Sr2HfPbO6 in Pmm2; GGA-PBEsol; cell volume V 144.9 Å³; number of formula units Z 1
RuSiY in #62; GGA-PBEsol; volume of the unit cell 209.1 Å³; number of formula units Z 4
Mg2Sb2Sr in #164; r²SCAN; unit-cell volume 151.9 Å³; number of formula units Z 1
Al4As6In3N in #160; r²SCAN; unit cell volume (hexagonal axes) 979.4 Å³; number of formula units Z 3